Ti2CrIr (Fm-3m, no. 225) was studied in r²SCAN, where its cell volume V equals 230.8 Å³, its number of formula units Z equals 4 and its volume per atom equals 14.42 Å³.

Within MACE-MPA-0 (machine-learned potential), AgCuZn2 (R-3m, no. 166) is found to have a cell volume V (hexagonal axes) of 178.2 Å³ and a number of formula units Z of 3.

YPt5Si (P4/mmm, no. 123) was studied in r²SCAN, where its cell volume V (7 atoms) equals 115.2 Å³.

Within GGA-PBEsol, α-TeO2 (P41212) is found to have a cell volume V of 172.7 Å³ and a number of formula units Z of 4.

Sb4Se3S3 (P21/m, no. 11) was studied in r2SCAN+rVV10, where its cell volume V (20 atoms) equals 528.0 Å³.

Cs3HgCl5 (I4/mcm, no. 140) was studied in r2SCAN+rVV10, where its cell volume V equals 1241 Å³ and its number of atoms in the cell equals 36.

AgSn2SbTe4 (P4/mmm, no. 123) was studied in r2SCAN+rVV10, where its cell volume V equals 236.2 Å³ and its number of atoms in the cell equals 8.

MgCdSTe (P4/mmm, no. 123) was studied in GGA-PBEsol, where its cell volume V (4 atoms) equals 91.75 Å³ and its volume per atom equals 22.94 Å³.